First-principles data

Formula	Symmetry	Functional	Remark	Net magnetic moment [μB per formula unit]
HfVS4	C2/m	PBE+D3(BJ)	-	1.00
Fe2MnSi	Fm-3m	vdW-DF-cx	in its own antiferromagnetic order	0.00
Zn2Al2Se5	C2	HSEsol	-	0.00
FeCoPd	Pmm2	PBE	another spin order may be lower	4.89
CoPdAu2In	P3m1	PBEsol	not the ground state	1.93
calcium dioxide	I4/mmm	r2SCAN+rVV10	-	0.00
Ta2N3	Cmcm	r2SCAN	-	0.00
Mg3TiN3F	R3m	r2SCAN	-	0.00
Li7Ti7Nb5O30	P3	r2SCAN+rVV10	-	0.00
Ca2Fe3Sb(PO4)6	R3	r2SCAN+U	-	5.00
TaAu2	I4/mmm	r2SCAN	-	0.00
CaCu5-type lanthanum pentanickel	-	r2SCAN	-	1.78
Cd3AsCl3	P-3m1	r2SCAN+rVV10	-	0.00
KLaHf2S6	P-31m	r2SCAN	-	0.00
IrAl2	Fm-3m	PBE	-	0.00
CaScO2(NO2)	Cmm2	HSE06	-	0.00